At the PBEsol+DMFT level, Ru₂NiPdP₂ [P-4m2, #115] shows an electronic heat capacity coefficient of 7.290 mJ/(mol K²). At the PBEsol+DMFT level, NbW3 [Immm] shows an electronic heat capacity coefficient of 3.548 mJ/(mol K²). According to PBEsol+DMFT, the (001) surface of Ba2VS4 [I4/mmm] (15.6 Å film) has an electronic heat capacity coefficient of 31.479 mJ/(mol K²). At the PBEsol+DMFT level, LaScPd2Ga2 [P-3m1] shows an electronic heat capacity coefficient of 11.802 mJ/(mol K²). At the PBEsol+DMFT level, T′-La₂CuO₄ shows an electronic heat capacity coefficient of 2.688 mJ/(mol K²). At the PBEsol+DMFT level, Nb₂Fe₃Al [P4/mmm, #123] shows an electronic heat capacity coefficient of 30.654 mJ/(mol K²). At the PBEsol+DMFT level, NiCu₈ [I4/mmm, #139] shows an electronic heat capacity coefficient of 7.947 mJ/(mol K²). At the PBEsol+DMFT level, V₂Ru₃Ir₃ [R-3m, #166] (2 + 2 superlattice) shows an electronic heat capacity coefficient of 15.784 mJ/(mol K²). According to PBEsol+DMFT, RuSn [Pm-3m] has an electronic heat capacity coefficient of 0.874 mJ/(mol K²). According to PBEsol+DMFT, Co₂N [P4₂/mnm, #136] has an electronic heat capacity coefficient of 15.189 mJ/(mol K²). At the PBEsol+DMFT level, Zr₄Ir₂Co [R-3m, #166] (-2% biaxial strain in the (0001) plane) shows an electronic heat capacity coefficient of 20.888 mJ/(mol K²). According to PBEsol+DMFT, Ni₃Pb [Pm-3m, #221] has an electronic heat capacity coefficient of 9.480 mJ/(mol K²). According to PBEsol+DMFT, TiTa₄ [R-3m, #166] (-2.4% biaxial strain in the (0001) plane) has an electronic heat capacity coefficient of 20.405 mJ/(mol K²). At the PBEsol+DMFT level, SrNi [P6₃/mmc, #194] (remark: doubtful: the k-mesh, or the interpolation on it, may be too coarse) shows an electronic heat capacity coefficient of 2.634 mJ/(mol K²). At the PBEsol+DMFT level, the (1 0 0) surface of Co₂B [I4/mcm, #140] (9.8 Å film) shows an electronic heat capacity coefficient of 38.79 mJ/(mol K²). According to PBEsol+DMFT, the (1 1 0) surface of half-Heusler TmNiSb (6.6 Å film) has an electronic heat capacity coefficient of 2.091 mJ/(mol K²). At the PBEsol+DMFT level, TiNiAl₃ [P3m1, #156] (on the lattice of TiAgAl3) shows an electronic heat capacity coefficient of 12.785 mJ/(mol K²). At the PBEsol+DMFT level, TiTaFeRh [F-43m, #216] shows an electronic heat capacity coefficient of 24.112 mJ/(mol K²). At the PBEsol+DMFT level, TiIrCoAl [F-43m, #216] (at 16 GPa) shows an electronic heat capacity coefficient of 18.328 mJ/(mol K²). According to PBEsol+DMFT, the (1 1 0) surface of ScNbCo₂ [P4/mmm, #123] (4.3 Å film) has an electronic heat capacity coefficient of 10.304 mJ/(mol K²). According to PBEsol+DMFT, Cr₁₂AlGaGe₂ [Fm-3, #202] has an electronic heat capacity coefficient of 42.02 mJ/(mol K²). At the PBEsol+DMFT level, Co₈Rh₃ [C2/m, #12] shows an electronic heat capacity coefficient of 109.92 mJ/(mol K²). According to PBEsol+DMFT, Co4Cu3 [I4/mmm] has an electronic heat capacity coefficient of 95.62 mJ/(mol K²). According to PBEsol+DMFT, NbV₃Se₈ [Imm2, #44] has an electronic heat capacity coefficient of 67.07 mJ/(mol K²). According to PBEsol+DMFT, Ni3Si [Pm-3m] has an electronic heat capacity coefficient of 7.128 mJ/(mol K²). According to PBEsol+DMFT, TiVB₂ [Pm, #6] has an electronic heat capacity coefficient of 5.476 mJ/(mol K²). At the PBEsol+DMFT level, TaFeN₄ [P2₁2₁2, #18] shows an electronic heat capacity coefficient of 13.776 mJ/(mol K²). At the PBEsol+DMFT level, C14 Be₂V [P6₃/mmc, #194] shows an electronic heat capacity coefficient of 6.549 mJ/(mol K²). According to PBEsol+DMFT, NdNb2Al4 [I4/mmm] has an electronic heat capacity coefficient of 14.581 mJ/(mol K²). At the PBEsol+DMFT level, MgScIrNi [F-43m] shows an electronic heat capacity coefficient of 3.100 mJ/(mol K²). According to PBEsol+DMFT, ZrTiPd₂ [P4/mmm, #123] has an electronic heat capacity coefficient of 8.680 mJ/(mol K²). At the PBEsol+DMFT level, VMnFeSn [F-43m] shows an electronic heat capacity coefficient of 2.020 mJ/(mol K²).